Simulation summary

Formula  Symmetry  Method  Result
Ba₂Mg₃Au₂  C2/m, No. 12  r2SCAN meta-GGA  bulk modulus K 34 GPa
CrIrPd2  P4/mmm  r2SCAN meta-GGA  density of states at the Fermi level 1.08 per eV per atom